{"formula": "Mg4SeSTe2", "sg": "P1", "xc": "DFT-PBEsol", "unit cell volume [Å³]": 455.7, "number of formula units Z": 2}